First-principles data

La₂Cu₄ZnSn in P3̄m1 by r²SCAN => Zn 3d orbital occupancy per atom 10, occupied Zn 3d band centre relative to E_F -7.34 eV, Sn 5s orbital occupancy per atom 1.4, occupied Sn 5s band centre relative to E_F -7.97 eV, Sn 5p orbital occupancy per atom 3.3, occupied Sn 5p band centre relative to E_F -2.79 eV
Nd₃NiGaS₇ in P6₃ by r²SCAN => ΔE to next VB (same spin) 0.00 eV
Rb₂WO₄ (1 0 0) in C2/m, terminated by Rb over O, from the bulk band edges by HSE06 => conduction band minimum below the vacuum level -0.47 eV
Cs₂Ag₂Cd₂Te₃Se in C2 by r2SCAN+D3(BJ)-ATM (remark: without LO-TO splitting) => highest Γ-point phonon frequency 159 cm⁻¹
YVO₄ in Cmcm, Cl_O defect, 8f site at (0, 0.26, 0.06) by r2SCAN with HSE06 band edges (remark: further charges may be stable) => emission linewidth at 300 K for hole capture by the 0 charge state 0.74 eV
GaAl₃BSb₅ in R3m by r²SCAN => enthalpy of formation -0.02 eV atom⁻¹
GaTa₂V₂Se₈ in Imm2 by HSE06 => calculated minimum vertical gap between the valence and conduction bands 1.11 eV
CaNb2Ru3 in P4/mmm by r²SCAN => interband imaginary permittivity ε″ at 0.5 eV 52, interband imaginary permittivity ε″ at 0.75 eV 45, interband imaginary permittivity ε″ at 1 eV 43, interband imaginary permittivity ε″ at 1.25 eV 36, interband imaginary permittivity ε″ at 1.5 eV 36, interband imaginary permittivity ε″ at 2 eV 28